SrS3 (space group P-421m, #113), Br incorporated on the S sublattice (BrS), site 4e at 0.18 0.68 0.47, in the growth that favours it most / r2SCAN with HSE06 band edges / formation energy with the Fermi level at midgap: 1.29 eV
Ca3SeSi2C (space group Cmmm) / TPSS (remark: doubtful: it includes the strain energy of another functional's geometry) / E_f: -0.56 eV per atom
ordered Mg0.5Zn0.5O (space group Pna21, #33) / r2SCAN meta-GGA / ω_max: 670 cm⁻¹ / highest LO phonon frequency at Γ: 670 cm⁻¹ / mean vibrational frequency: 362 cm⁻¹ / Debye temperature ΘD based on the mean phonon frequency ⟨ω⟩: 694 K / largest phonon band gap: 43 cm⁻¹ / phonon zero-point energy EZP: 67.3 meV atom⁻¹
Zn2PdBaSi (space group I4mm, #107), +1.5% shear strain between [110] and [001] / DFT (PBEsol) / minimum optical phonon frequency ω_min at the Γ point (imaginary modes negative): 76.68 cm⁻¹
Ta4Cu3O12 (space group R3c, #161) / r2SCAN meta-GGA / crystallographic density Dx: 8.45 g/cm3 / energy relative to competing phases: 72 meV atom⁻¹ / E_coh: 6.45 eV per atom / D(EF): 0.27 per eV per atom
Zn2Ta (space group P63/mmc, #194) / r2SCAN meta-GGA / Ta 5d PDOS at EF (states/eV/Ta atom): 0.76 / Zn 3d PDOS at EF (states/eV/Zn atom): 0.013
GaBPSb (space group P3m1, #156), neutral Sb-site vacancy (VSb), 36-atom cell, from the pure elements / HSE06 hybrid DFT (remark: doubtful: it includes the strain energy of another functional's geometry) / energy of formation: 4.57 eV
Sc6CuAu5 (space group Cmmm) / r2SCAN meta-GGA / minimum Sc–Au interatomic distance: 2.79 Å / minimum Sc–Cu interatomic distance: 2.88 Å
NaBeAsO4 (space group I-4) / r2SCAN meta-GGA / E_f: -2.08 eV per atom
Pb4CdSe2Te3 (space group R3m) / DFT (PBEsol) / minimum optical phonon frequency ω_min at the Γ point (imaginary modes negative): 32.85 cm⁻¹ / κl,avg (300 K): 0.981 W/mK / directionally averaged lattice thermal conductivity at 300 K without isotope scattering: 0.982 W/mK
RbSbSeO6 (space group P312, #149) / r2SCAN meta-GGA / average QTAIM atomic volume of Rb: 27.0 Å3 / average QTAIM atomic volume of Sb: 9.4 Å3 / average QTAIM atomic volume of Se: 6.4 Å3 / average QTAIM atomic volume of O: 15.2 Å3
SnZr2C MAX phase / r2SCAN meta-GGA / intensity reflection coefficient at 450 nm: 50 % / intensity reflection coefficient at 550 nm: 48 % / intensity reflection coefficient at 633 nm: 47 % / intensity reflection coefficient at 650 nm: 47 %
BaSrAuP (space group F-43m) / r2SCAN meta-GGA (remark: without LO-TO splitting) / top zone-centre optical mode: 146 cm⁻¹
InAuBa6 (space group R-3, #148) / r2SCAN meta-GGA / atomic volume: 57.9 A^3/atom
Mg7TiH16 (space group Fm-3m) / r2SCAN meta-GGA / minimum Ti–H interatomic distance: 1.95 Å / minimum Mg–H interatomic distance: 2.02 Å
OsSbTe (space group P21/c, #14) / r2SCAN meta-GGA / energy separation between the two highest valence bands: 0.14 eV
ScIrGa (space group Pnma) / r2SCAN meta-GGA / ε2^inter(0.5 eV): 57 / ε2^inter(0.75 eV): 52 / ε2^inter(1 eV): 38 / ε2^inter(1.25 eV): 29 / ε2^inter(1.5 eV): 26 / ε2^inter(2 eV): 17
PbBa2TeO6 (space group C2/m, #12) / HSE06 hybrid DFT / theoretical smallest valence-to-conduction band separation at the same k-point: 3.96 eV / theoretical energy gap including spin-orbit interaction: 2.78 eV / theoretical direct band gap with SOC: 3.80 eV
chalcopyrite BeGeN2(110) surface, outermost layer BeGeN2, subsurface BeGeN2, from the bulk band edges / HSE06 hybrid DFT / surface ionization energy: 7.02 eV
Ca5P3O12F (space group P63/m, #176), at 300 K / r2SCAN meta-GGA / a-axis lattice thermal conductivity of a single 100 nm grain: 1.3 W/mK / lattice thermal conductivity along the b axis within a single 100 nm grain: 1.3 W/mK
Ga4Nb3 (space group Immm, #71) / r2SCAN meta-GGA / Debye temperature from elastic constants: 392.6 K
MgC2(100) surface (space group P42/mnm, #136), 3.9 Å film / DFT (PBEsol) / theoretical direct band gap: 3.503 eV
B19 PtMo / PBEsol+SOC / highest phonon energy ħω_max: 31 meV
CdP2 (space group I4122, #98), Ge incorporated on the P sublattice (GeP) / r2SCAN with HSE06 band edges (remark: further charges may be stable) / transition level ε(+/−) measured from the VBM: 0.23 eV / transition level ε(+/−) measured down from the CBM: 1.14 eV